First-principles data

We ran BLYP on NbW4Co5 (P4/mmm) and found that its cell volume is 139.8 Å³ and its number of formula units Z is 1.
When Hf6SnBi2 (P-6) is calculated with PET-MAD-S 1.6 (machine-learned potential), the unit cell volume (Z = 1) is 205.1 Å³.
We ran LDA on open-framework Si (Si24) and found that its volume of the conventional unit cell (24 atoms) is 506.4 Å³ and its volume per atom is 21.10 Å³.
We ran r2SCAN on Ce3BiGe4O16 (C222) and found that its volume of the unit cell is 649.9 Å³ and its number of formula units Z is 2.